crystal & space group & theory & result \\
\hline
strontium monogermanide (SrGe) & Pnma, no. 62 & r2SCAN meta-GGA & cell volume V 228.8 Å³; number of formula units Z 4 \\
silica (SiO$_2$) & Ibam, no. 72 & r2SCAN meta-GGA & volume of the unit cell 465.8 Å³; number of atoms in the cell 36 \\
AlInSc$_3$N$_5$ & R3m, no. 160 & PET-OMat-S (machine-learned potential) & unit cell volume (hexagonal axes) 336.4 Å³; number of atoms in the cell 30 \\
PbCdMg$_3$SeTe$_4$ & Cm, no. 8 & GAM & volume of the unit cell 747.3 Å³; number of formula units Z 2 \\
Bi$_3$IrMn & Cmmm, no. 65 & r2SCAN meta-GGA & volume of the conventional unit cell (Z = 4) 520.5 Å³ \\
thallium bismuth sulfide (TlBiS$_2$) & R3m, no. 160 & HISS & volume of the conventional unit cell (hexagonal axes, 12 atoms) 328.3 Å³; volume per atom 27.36 Å³ \\
HfTa2NbC3 & R3m & DFT (PBEsol) & conventional cell volume (hexagonal axes, Z = 3) 262.8 Å³; volume per atom 12.52 Å³ \\
Hf2SiGe & P4/mmm & DFT-LDA & unit-cell volume 74.01 Å³; number of formula units Z 1 \\
Mn$_2$Hf & P6$_3$/mmc, no. 194 & r2SCAN meta-GGA & volume of the conventional unit cell 190.1 Å³; number of formula units Z 4; volume per atom 15.84 Å³ \\
B4P2AsSb & P3m1 & GFN1-xTB (tight binding) & volume of the conventional unit cell 106.7 Å³; number of formula units Z 1 \\
Sn$_5$AlMn$_6$Zr & P$\bar{6}$m2, no. 187 & r2SCAN meta-GGA & unit cell volume 239.5 Å³; number of atoms in the cell 13 \\
Mg$_3$BeSe$_2$Te$_2$ & Pmm2, no. 25 & DFT (PBEsol) & unit cell volume 214.3 Å³; number of formula units Z 1 \\
indium suboxide (In$_2$O) & Pn$\bar{3}$m, no. 224 & r2SCAN meta-GGA & cell volume V (6 atoms) 126.5 Å³; volume per atom 21.09 Å³ \\
CuBiCl4 & C2/m & PBE+D3(BJ) & unit-cell volume (Z = 2) 305.0 Å³; volume per atom 25.42 Å³ \\
Nb5Se4 & I4/m & DFT (PBEsol) & cell volume V (Z = 2) 330.7 Å³ \\
TlNaO$_2$ & R$\bar{3}$m, no. 166 & r2SCAN meta-GGA & cell volume V (hexagonal axes, Z = 3) 160.9 Å³ \\
tungsten disulfide (WS$_2$) & I$\bar{4}$2d, no. 122 & revTPSS & conventional cell volume 256.5 Å³; number of atoms in the cell 12 \\
Pd$_2$LaSi & Pnma, no. 62 & r2SCAN meta-GGA & volume of the unit cell 307.2 Å³; number of atoms in the cell 16 \\
LaAlGe2 & P-3m1 & HSEsol & cell volume 178.8 Å³; number of formula units Z 2 \\
niobium diboride (NbB$_2$) & I4$_1$/amd, no. 141 & r2SCAN meta-GGA & unit cell volume 110.5 Å³; number of formula units Z 4 \\
zirconia (ZrO$_2$) & Pbca, no. 61 & PET-OMAD-S+D3(BJ) (machine-learned potential) & conventional cell volume 311.3 Å³; number of atoms in the cell 24 \\
zinc-blende ZnS & - & Stillinger-Weber (force field) & cell volume V (8 atoms) 158.0 Å³ \\
PtCo$_2$ & P$\bar{3}$m1, no. 164 & r2SCAN-L & volume of the conventional unit cell (3 atoms) 38.20 Å³ \\
Sr$_2$Li$_3$NaSe$_4$ & Cm, no. 8 & r2SCAN meta-GGA & volume of the conventional unit cell 489.8 Å³; number of atoms in the cell 20 \\
PbPt$_4$ & I4/m, no. 87 & HSE06 hybrid DFT & unit cell volume 166.3 Å³; number of formula units Z 2 \\
ZrVP & Pnma & DFT (PBEsol) & unit cell volume 178.7 Å³; number of formula units Z 4; volume per atom 14.89 Å³ \\
Pd2AuZn6 & P-62m & MACE-MPA-0 (machine-learned potential) & unit-cell volume (9 atoms) 138.3 Å³ \\
HgAg$_2$GeTe$_2$Se$_2$ & C2, no. 5 & r2SCAN+rVV10 & cell volume 454.9 Å³; number of atoms in the cell 16 \\
SnTaSc & P4/nmm, no. 129 & r2SCAN meta-GGA & unit cell volume 129.1 Å³; number of formula units Z 2 \\
L11 CuPt & R$\bar{3}$m, no. 166 & DFT (PBE) & unit-cell volume (hexagonal axes) 83.92 Å³; number of atoms in the cell 6 \\
InBiSnTe$_4$ & R3m, no. 160 & rev-vdW-DF2 & unit cell volume (hexagonal axes, Z = 3) 685.6 Å³ \\
Fe3CoNi4B4 & Amm2 & r2SCAN meta-GGA & unit cell volume (24 atoms) 211.7 Å³ \\